Computed values

| Formula | Space group | Case | Theory | Remark | Result |
|---|---|---|---|---|---|
| Li2AuTaSe2S2 | Fmm2 | in the unit cell of Li2AgTaSe2S2 | r2SCAN+SOC | - | hole mass (harmonic mean over directions) 1.010 m_e |
| BaCaPb | P4/nmm | - | PBEsol | doubtful: the gap is so narrow that the bands may be inverted | hole mass (harmonic mean over directions) 0.175 m_e |
| Sn2GeS6 | P-3m1 | - | r2SCAN+rVV10 | - | hole mass (harmonic mean over directions) 1.304 m_e |
| Zn2SnSe3S | Cm | - | SOGGA11 | - | hole mass (harmonic mean over directions) 0.646 m_e; median energy of the optical transitions 5.323 eV; energy of mixing from Zn2SnSe4 and Zn2SnS4 in the P-42m structure 4.837 meV/atom |